Computed values

Crystal  Space group  Method  Refractive index at 589 nm in a direction 17° from the a axis  Index of refraction at 13° to the b-axis for a wavelength of 589 nm  n (λ = 589 nm, E at 19° to c)
Sc$_{2}$TiTe$_{4}$  No. 12  r²SCAN+rVV10 shifted to the HSE06 gap  2.94  3.27  3.44